crystal  symmetry  method  result
monoclinic Ag2Hg2Te3O12  P21/c  r²SCAN  electrons per atom (filled shells, Ag 4d) 9.9; band centre from the valence band top (filled shells, Ag 4d) -1.19 eV; electrons per atom (filled shells, Hg 5d) 9.8; band centre from the valence band top (filled shells, Hg 5d) -5.72 eV; electrons per atom (filled shells, Te 5s) 0.7; band centre from the valence band top (filled shells, Te 5s) -10.83 eV
monoclinic YMg11Ni  C2/m  r²SCAN  electrons per atom (filled shells, Y 4d) 2.7; band centre from the Fermi level (filled shells, Y 4d) -1.16 eV; electrons per atom (filled shells, Ni 3d) 9.1; band centre from the Fermi level (filled shells, Ni 3d) -1.36 eV
C5H3ClN6Pd  C2/c  r2SCAN+rVV10  electrons per atom (filled shells, Pd 4d) 8.7; band centre from the valence band top (filled shells, Pd 4d) -1.56 eV; electrons per atom (filled shells, C 2p) 2.5; band centre from the valence band top (filled shells, C 2p) -5.30 eV; electrons per atom (filled shells, N 2p) 3.3; band centre from the valence band top (filled shells, N 2p) -4.44 eV
monoclinic Y2InGe  P21/m  r²SCAN  electrons per atom (filled shells, Y 4d) 2.0; band centre from the Fermi level (filled shells, Y 4d) -1.75 eV; electrons per atom (filled shells, In 5s) 1.1; band centre from the Fermi level (filled shells, In 5s) -5.63 eV; electrons per atom (filled shells, In 5p) 2.3; band centre from the Fermi level (filled shells, In 5p) -2.06 eV
rhombohedral Sn3TeS8  R-3m  r2SCAN+rVV10  electrons per atom (filled shells, Sn 5s) 1.2; band centre from the valence band top (filled shells, Sn 5s) -8.37 eV; electrons per atom (filled shells, Sn 5p) 2.0; electrons per atom (filled shells, Te 5s) 2.0; band centre from the valence band top (filled shells, Te 5s) -11.14 eV; electrons per atom (filled shells, Te 5p) 3.0
monoclinic Al9Si2O16(BO3)  Cm  r²SCAN  electrons per atom (filled shells, O 2p) 5.2; band centre from the valence band top (filled shells, O 2p) -2.91 eV
C16H16N2O3S  P-1  r2SCAN+rVV10  electrons per atom (filled shells, N 2p) 3.7; band centre from the valence band top (filled shells, N 2p) -6.42 eV; electrons per atom (filled shells, S 3p) 4.4; band centre from the valence band top (filled shells, S 3p) -1.41 eV
orthorhombic Cu2TiS4  Imma  r²SCAN  electrons per atom (filled shells, Cu 3d) 9.5; band centre from the Fermi level (filled shells, Cu 3d) -2.75 eV; electrons per atom (filled shells, Ti 3d) 2.6; band centre from the Fermi level (filled shells, Ti 3d) -3.01 eV; electrons per atom (filled shells, S 3p) 4.7; band centre from the Fermi level (filled shells, S 3p) -3.34 eV
tetragonal CoCuSb  P4/nmm  r²SCAN  electrons per atom (filled shells, Sb 5p) 3.7; band centre from the Fermi level (filled shells, Sb 5p) -3.93 eV
orthorhombic Cu6AuZn5  Immm  r²SCAN  electrons per atom (filled shells, Cu 3d) 9.8; band centre from the Fermi level (filled shells, Cu 3d) -3.26 eV; electrons per atom (filled shells, Au 5d) 9.7; band centre from the Fermi level (filled shells, Au 5d) -5.22 eV; electrons per atom (filled shells, Zn 3d) 10; band centre from the Fermi level (filled shells, Zn 3d) -7.74 eV
tetragonal LiGdCu2F8  I422  r2SCAN+U  electrons per atom (filled shells, Gd 5d) 0.9; band centre from the valence band top (filled shells, Gd 5d) -3.19 eV; electrons per atom (filled shells, Gd 4f) 7.0; band centre from the valence band top (filled shells, Gd 4f) -1.30 eV; electrons per atom (filled shells, Cu 3d) 9.1; band centre from the valence band top (filled shells, Cu 3d) -2.39 eV
tetragonal Tm2Mn3Si5  P4/mnc  r²SCAN  electrons per atom (filled shells, Tm 5d) 2.4; band centre from the Fermi level (filled shells, Tm 5d) -3.25 eV; electrons per atom (filled shells, Mn 3d) 6.0; band centre from the Fermi level (filled shells, Mn 3d) -2.39 eV; electrons per atom (filled shells, Si 3p) 2.9; band centre from the Fermi level (filled shells, Si 3p) -4.07 eV
orthorhombic FeIr3  Pmmn  r²SCAN  electrons per atom (filled shells, Fe 3d) 6.5; band centre from the Fermi level (filled shells, Fe 3d) -3.36 eV; electrons per atom (filled shells, Ir 5d) 7.9; band centre from the Fermi level (filled shells, Ir 5d) -3.74 eV
Cd4GeSe6  Cc  r2SCAN+rVV10  electrons per atom (filled shells, Cd 4d) 10; band centre from the valence band top (filled shells, Cd 4d) -7.89 eV; electrons per atom (filled shells, Ge 4s) 1.3; band centre from the valence band top (filled shells, Ge 4s) -9.57 eV; electrons per atom (filled shells, Ge 4p) 2.3; electrons per atom (filled shells, Se 4p) 4.9
CsSiB3O7  Pna21  r²SCAN  electrons per atom (filled shells, O 2p) 5.0; band centre from the valence band top (filled shells, O 2p) -2.91 eV
Cu5Si  P4/mmm  r²SCAN  electrons per atom (filled shells, Cu 3d) 9.8; band centre from the Fermi level (filled shells, Cu 3d) -3.33 eV; electrons per atom (filled shells, Si 3p) 3.2; band centre from the Fermi level (filled shells, Si 3p) -5.48 eV